DFT results

- TlCuPu2Se4 [Cmcm]: r2SCAN+rVV10 enthalpy of formation -1.3 eV/atom
- Sr₂Sn₃Bi₃ [#189]: r2SCAN+rVV10 enthalpy of formation -0.4 eV/atom